DFT results

Compound, Symmetry, Theory, Result
MoTaB2, #38, OFR2, cell volume 85.68 Å³; number of formula units Z 2
Sn3H12GaN, #160, HSE06+D3, "volume of the unit cell (hexagonal axes, 51 atoms) 780.2 Å³; volume per atom 15.30 Å³"
CsPt2Ga2, I4/mmm, DFT-r2SCAN, unit cell volume 266.8 Å³; number of formula units Z 2
Ni3Ti-type Pd3Zr, -, DFT-r2SCAN, volume of the conventional unit cell (16 atoms) 256.0 Å³
Al2In4NSb5, #156, MACE-MPA-0 (machine-learned potential), unit cell volume 367.2 Å³; number of formula units Z 1; volume per atom 30.60 Å³
Cu2AuBr3, #156, PET-OMAD-S (machine-learned potential), volume of the conventional unit cell (12 atoms) 281.8 Å³
GaAg2MgBa, #44, DFT-PBEsol, unit cell volume (Z = 2) 237.8 Å³
Ca2Ir, P42/mnm, DFT-PBE, cell volume V 185.6 Å³; number of formula units Z 2; volume per atom 30.93 Å³
Ag2SnSiTe4, Fmm2, PET-MAD-S 1.6 (machine-learned potential), volume of the conventional unit cell 1024 Å³; number of atoms in the cell 32; volume per atom 32.01 Å³
LaZrCo2Ge2, P-3m1, DFT-r2SCAN, unit cell volume (6 atoms) 110.4 Å³
CrSbSe3, Pnma, r2SCAN+rVV10, volume of the unit cell (Z = 4) 470.0 Å³
IrRh2RuLa6, #146, DFT-r2SCAN, conventional cell volume (hexagonal axes) 880.5 Å³; number of atoms in the cell 30; volume per atom 29.35 Å³
zirconium(IV) selenide, #29, DFT (LDA), volume of the unit cell 264.3 Å³; number of atoms in the cell 12; volume per atom 22.03 Å³
Ga3Li2SbO8, #212, DFT-r2SCAN, conventional cell volume (56 atoms) 589.1 Å³
Cd2Mg3O5, #12, DFT-r2SCAN, conventional cell volume 217.9 Å³; number of formula units Z 2; volume per atom 10.89 Å³
Nb2TaC3, #155, DFT-PBEsol, "conventional cell volume (hexagonal axes, 18 atoms) 204.0 Å³"